When GaI₂In (R-3m, #166) is calculated with r²SCAN+rVV10, the hole eff. mass (ab plane) is 0.23 m₀ and the hole effective mass along the c axis is 0.36 m₀.

When FrGaS₂ (C2/c, #15) is calculated with r²SCAN+rVV10, the hole effective mass at 3° from the c axis is 1.8 m₀, the hole effective mass mh* at 3° from the (100) normal is 2.6 m₀ and the m*h,b is 27 m₀.

We ran r²SCAN+rVV10 on NiGeS3 (Amm2) and found that its mh* (∥ a) is 1.8 m₀, its m*h,b is 1.8 m₀ and its hole effective mass along the c axis is 3.0 m₀.

We ran r²SCAN+U+rVV10 on Br₂Cl₂MnNa₂ (Cmmm, #65) and found that its hole effective mass along the c axis is 0.49 m₀.

We ran r²SCAN+rVV10 on NaLaIn2Br6 (R3) and found that its hole eff. mass (ab plane) is 5.7 m₀ and its hole effective mass along the c axis is 3.4 m₀.

We ran r²SCAN+rVV10 on F₈Hg₂K (C2/m, #12) and found that its hole effective mass mh* at 10° from the (100) normal is 5.4 m₀ and its m*h,b is 28 m₀.

When F₂O₄Rb₅V (Amm2, #38) is calculated with r²SCAN, the mh* (∥ a) is 2.0 m₀.

When CsMn₅S₈ (P1, #1) is calculated with r²SCAN, the hole effective mass mh* at 5° from [100] is 0.82 m₀, the effective hole mass along a direction 13 degrees from the crystallographic b axis is 6.7 m₀ and the hole effective mass at 13° from the c* axis is 10 m₀.